Simulation summary

SCAN+rVV10 run on Ti8CN4 (space group P-4m2), Nb substituting for Ti (site 4 of 4), 1 in 16 finished: density of states N(E) averaged over approximately E_F ± 0.4 eV = 0.522 states/eV per atom
DFT (r2SCAN) run on W2ZnO4 (space group Fd-3m, No. 227), (111)-plane biaxial strain: -2.25%, cell clamped out of plane (remark: doubtful: two programs disagree under PBEsol) finished: E_strain = 18.40 meV atom⁻¹
DFT (r2SCAN) run on ScInO3 (space group P63/mmc, No. 194) finished: electron density-of-states effective mass = 0.32 m_e, effective density of states in the conduction band at room temperature = 4.5e+18 cm^-3, ΔE to next CB = 1.05 eV, hole effective mass = 2.1 m_e, density of states effective mass of holes = 7.1 m_e, effective DOS N_v (T = 300 K) = 4.7e+20 cm^-3
DFT-PBEsol run on Nb5Mo (space group P4/mmm, No. 123) finished: C33 = 288.7 GPa, C44 = 27.86 GPa, Poisson's ratio (Hill) = 0.396, polycrystalline P-wave velocity = 5.294 km/s, transverse elastic wave velocity in the polycrystal = 2.198 km/s, Debye temperature from elastic wave velocities = 287.5 K
DFT (r2SCAN) run on V4C3 (space group R-3m) finished: B_0 = 273 GPa
r2SCAN+rVV10 run on AcI2F (space group R3m, No. 160) finished: mean atoms-in-molecules (AIM) charge on Ac = 2.20 e, mean atoms-in-molecules (AIM) charge on I = -0.67 e, mean atoms-in-molecules (AIM) charge on F = -0.86 e
r2SCAN+rVV10 with HSE06 band edges run on Cd4Se3S (space group Pmn21, No. 31), V_{Se}, at (0, 0.16, 0.62), Wyckoff 2a (remark: further charges may be stable) finished: trap level E_t − E_v (0/2+) = 0.95 eV, trap depth E_c − E_t (0/2+) = 0.77 eV
PET-OMat-S+D3(BJ) (machine-learned potential) run on 3R-MoSSe (space group R3m, No. 160), under biaxial strain of +0.75% in the (0001) plane finished: E_strain = 1.372 meV atom⁻¹, half-trace of the in-plane stress tensor (compression negative) = 1.643 GPa
DFT (r2SCAN) run on Li3Pr2(BO3)3 (space group P21/c, No. 14) finished: m* of holes at 3° from the normal to (001) = 1.5 m_e, m_h* along b = 1.7 m_e, effective mass of holes at 3° to the a-axis = 28 m_e
r2SCAN+rVV10 with HSE06 band edges run on SrCa2BiN (space group P4/mmm, No. 123), V_{N} (remark: further charges may be stable) finished: number of singly occupied orbitals in the +2 charge state = 1, number of singly occupied orbitals in the +1 charge state = 0.00
DFT (r2SCAN) run on NbV2W (space group P4/mmm, No. 123) finished: real relative permittivity (n² − k²) at 633 nm = 1.9, absorptive part ε_2 of the complex permittivity for 633 nm light = 25
r2SCAN+rVV10 run on NaAcS2 (space group R-3m) finished: B_0 = 39 GPa
DFT (r2SCAN) run on MgNi3Zn2 (space group P4/mmm, No. 123) finished: Ni–Zn nearest-neighbor distance = 2.45 Å, Mg–Ni nearest-neighbor distance = 2.65 Å
DFT (r2SCAN) run on HfTa2MoC4 (space group C2/m), (010) surface, 6.3 Å film finished: density of states N(E) averaged over approximately E_F ± 0.2 eV = 0.362 states/eV per atom
r2SCAN+rVV10 run on Ba2Mg2P3 (space group C2/m, No. 12) finished: crystallographic density D_x = 3.74 g/cm3, formation energy ΔE_cp relative to the most competing phases = 11 meV atom⁻¹, cohesive energy = 3.83 eV/atom
DFT (r2SCAN) run on ZnGa8Al2 (space group P4/mmm) finished: Zn-site V_zz = 1.55 ×10²¹ V/m², asymmetry parameter η of the Zn EFG tensor = 0.00, Zn NQCC (absolute value) = 4.56 MHz, highest NQR transition frequency for Zn = 1.37 MHz, Al-site V_zz = 0.07 ×10²¹ V/m², asymmetry parameter η of the Al EFG tensor = 0.00
HSE06+D3 run on layered perovskite Sr2RuO4 (space group I4/mmm) finished: B_0 = 156 GPa
DFT (r2SCAN) run on amorphous Ni78Hf22 (remark: a learned potential made the glass; some cells are partly ordered) finished: harmonic heat capacity at 500 K = 0.286 J/(g K), harmonic heat capacity at 600 K = 0.288 J/(g K)
phonons at Γ and the response to a field (r2SCAN+rVV10) run on Si2TeS (space group P21, No. 4), temperature: 900, bands: hse06, carriers: holes, doping: 19 finished: static dielectric constant used in AMSET = 11.2, effective polar optical phonon energy = 18 meV
DFT (r2SCAN) run on maldonite (Au2Bi) finished: mean atoms-in-molecules (AIM) charge on Au = -0.28 e, mean atoms-in-molecules (AIM) charge on Bi = 0.56 e
DFT (r2SCAN) run on HoAu2In (space group Fm-3m) (remark: metallic, and in good metals electrons carry most of the heat) finished: electron thermal conductivity k_e at room temperature (WF law) = 38 W m-1 K-1, K/G = 4.34, P-wave velocity V_P = 3.19 km/s, shear wave velocity = 1.34 km/s, mean sound velocity v_m = 1.52 km/s, Debye temp. = 164 K, lower limit of lattice thermal conductivity = 0.43 W m-1 K-1
r2SCAN+rVV10 with HSE06 band edges run on orthorhombic GeS(001) with a tetragonal CuGaS2(110) overlayer finished: valence band discontinuity ΔE_v (positive if higher in CuGaS2) = -0.155 eV, conduction band discontinuity ΔE_c (positive if higher in CuGaS2) = 0.340 eV
DFT (r2SCAN) run on Co2HfGa (space group P4/mmm, No. 123), (001)-plane biaxial strain: +3%, cell clamped out of plane finished: wavenumber of the lowest-lying optical phonon at the Brillouin zone centre (negative if imaginary) = 97.95 cm^-1
SOGGA run on Y7Ni2TeSe (space group Imm2, No. 44), -0.5% uniaxial strain parallel to [001] finished: calculated band gap = 0.0 eV
DFT (r2SCAN) run on Y4Ag3Au (space group P4/mmm, No. 123) finished: L* = 70, CIE 1976 a* coordinate = 7, color parameter b* = 11, colour coordinate C* (CIELAB) = 13
G0W0@r2SCAN run on LiDy2TaO6 (space group P21/c, No. 14), gap: G0W0 (remark: 4f levels left out) finished: calculated minimum direct G0W0 band gap without excitonic effects = 6.53 eV
r2SCAN+rVV10 shifted to the HSE06 gap run on C13H21BrN2O (space group P-1, No. 2) finished: energy at which direct absorption first reaches 1 per micrometre = 4.67 eV, calculated excess of the optical onset over the energy gap = 0.03 eV, energy at which direct absorption first reaches 10 per micrometre = 4.71 eV, coefficient of direct absorption for 589 nm light = 0.00 per μm, ideal PCE at 0.5 μm absorber thickness (direct transitions only) = 0.0 %
SCAN+rVV10 run on ZnMoN2 (space group P-3m1, No. 164) finished: calculated band gap = 0.0 eV
r2SCAN+U run on Ni3O4 (space group Cmmm, No. 65) finished: B_0 = 165 GPa
rev-vdW-DF2 run on TaW3SSe7 (space group P3m1, No. 156) finished: formation enthalpy = -0.7 eV/atom
DFT-PBEsol run on Cs2SiS3 (space group C2/m, No. 12) finished: formation enthalpy = -1.2 eV/atom
r2SCAN+rVV10 run on NiTeS (space group P3m1, No. 156) finished: DOS at E_F = 0.39 per eV per atom